First-principles data

Q: What does DFT (r2SCAN) give for α-MoB₂?
A: The conventional cell volume (Z = 1) is 26.24 Å³ and the volume per atom is 8.745 Å³.

Task: estimate the EAM (force field) result for Ta2Mo2Co11Ni [Amm2].
Answer: conventional cell volume (Z = 2) 387.0 Å³

Task: estimate the PET-OMat-S (machine-learned potential) result for CoCu [R-3m].
Answer: conventional cell volume (hexagonal axes, Z = 3) 67.86 Å³

Q: What does r2SCAN+rVV10 give for orthorhombic Ca₂HgAs₂ [Cmc2₁, no. 36]?
A: The conventional cell volume is 498.0 Å³, the number of formula units Z is 4 and the volume per atom is 24.90 Å³.

Q: What does r2SCAN+rVV10 give for tetragonal TlCm₅Se₈ [I4̄, no. 82]?
A: The conventional cell volume (28 atoms) is 702.0 Å³.

Q: What does DFT (r2SCAN) give for tetragonal AgGaS₂ [I4/mcm, no. 140]?
A: The conventional cell volume (Z = 4) is 322.2 Å³.

Q: What does DFT (PBE) give for trigonal K₂ZrF₆ [P3̄m1, no. 164]?
A: The conventional cell volume is 153.7 Å³, the number of formula units Z is 1 and the volume per atom is 17.08 Å³.

Task: estimate the MACE-MPA-0 (machine-learned potential) result for monoclinic Pd₂TeSe₃ [P2₁, no. 4].
Answer: conventional cell volume 259.3 Å³, number of formula units Z 2 and volume per atom 21.61 Å³

Q: What does DFT (r2SCAN) give for triclinic Mn₃O₅ [P1̄, no. 2]?
A: The conventional cell volume (16 atoms) is 166.6 Å³.

Q: What does r2SCAN+U give for orthorhombic Sr₈Ti₇O₂₀(O₂)₂ [Cmce, no. 64]?
A: The conventional cell volume (Z = 4) is 1877 Å³.

Task: estimate the DFT (LDA) result for orthorhombic Ru₂NiSi₆ [Immm, no. 71].
Answer: conventional cell volume (Z = 2) 248.6 Å³

Task: estimate the DFT (PBEsol) result for tetragonal CdHg₅Sb₄ [P4̄2m, no. 111].
Answer: conventional cell volume 307.6 Å³ and number of formula units Z 1

Q: What does r2SCANh give for C15 HfZn2 [Fd-3m]?
A: The conventional cell volume is 389.3 Å³ and the number of atoms in the cell is 24.

Q: What does DFT (r2SCAN) give for orthorhombic InHf₃N₅ [Cmcm, no. 63]?
A: The conventional cell volume is 444.6 Å³, the number of formula units Z is 4 and the volume per atom is 12.35 Å³.

Task: estimate the DFT (r2SCAN) result for monoclinic Ag₂ZnGeTeS₃ [Cm, no. 8].
Answer: conventional cell volume (16 atoms) 373.8 Å³ and volume per atom 23.36 Å³

Task: estimate the HSEsol result for triclinic Rb₄LiSn₈TeI₃Br₈Cl₈ [P1, no. 1].
Answer: conventional cell volume (33 atoms) 1121 Å³ and volume per atom 33.98 Å³

Task: estimate the DFT (r2SCAN) result for tetragonal HfTi₃C₂N₂ [P4mm, no. 99].
Answer: conventional cell volume 83.69 Å³ and number of formula units Z 1

Q: What does DFT (r2SCAN) give for hexagonal CoNi₅ [P6̄m2, no. 187]?
A: The conventional cell volume (Z = 1) is 63.40 Å³.

Task: estimate the DFT (r2SCAN) result for monoclinic Co₅H [C2/c, no. 15].
Answer: conventional cell volume 220.3 Å³ and number of atoms in the cell 24

Task: estimate the MACE-MPA-0 (machine-learned potential) result for A-site-ordered perovskite CaMn₃V₄O₁₂.
Answer: conventional cell volume (Z = 2) 427.6 Å³

Q: What does DFT (PBEsol) give for tetragonal InAl₂Sb₃ [I4̄m2, no. 119]?
A: The conventional cell volume (12 atoms) is 371.9 Å³.

Q: What does r2SCAN+rVV10 give for orthorhombic HfBCl [Cmcm, no. 63]?
A: The conventional cell volume is 196.9 Å³ and the number of formula units Z is 4.

Q: What does AM05 give for ZrPd2Cu [I4/mmm]?
A: The conventional cell volume is 121.1 Å³, the number of formula units Z is 2 and the volume per atom is 15.13 Å³.

Task: estimate the CHGNet 0.3.0 (machine-learned potential) result for tetragonal PdSe [P4₂/m, no. 84].
Answer: conventional cell volume 330.3 Å³ and number of atoms in the cell 16

Q: What does hybrid DFT (HSE06) give for cubic VRh [Pm3̄m, no. 221]?
A: The conventional cell volume (2 atoms) is 28.28 Å³ and the volume per atom is 14.14 Å³.

Q: What does r2SCAN+D3(BJ)-ATM+SOC give for Nb3AsN [Pm-3m]?
A: The conventional cell volume is 74.05 Å³ and the number of formula units Z is 1.

Task: estimate the r2SCAN+D3(BJ) result for Ta2NbVS8 [Pmm2].
Answer: conventional cell volume (Z = 1) 230.5 Å³ and volume per atom 19.21 Å³

Task: estimate the hybrid DFT (HSE06) result for rhombohedral ordered Ba₀.₂Sr₀.₈O [R3̄m, no. 166].
Answer: conventional cell volume (hexagonal axes, 30 atoms) 536.1 Å³

Task: estimate the HSE12 result for cubic VCu₃ [Pm3̄m, no. 221].
Answer: conventional cell volume (4 atoms) 53.42 Å³ and volume per atom 13.36 Å³

Task: estimate the TPSS result for tetragonal FrAgHgS₂ [I4̄m2, no. 119].
Answer: conventional cell volume (Z = 2) 276.7 Å³ and volume per atom 27.67 Å³

Q: What does DFT (PBEsol) give for cubic Sr₂AlBiO₆ [Fm3̄m, no. 225]?
A: The conventional cell volume is 502.0 Å³, the number of formula units Z is 4 and the volume per atom is 12.55 Å³.

Task: estimate the r2SCAN+rVV10 result for trigonal PtHfTeSe₆ [P3̄1c, no. 163].
Answer: conventional cell volume (Z = 2) 454.5 Å³ and volume per atom 25.25 Å³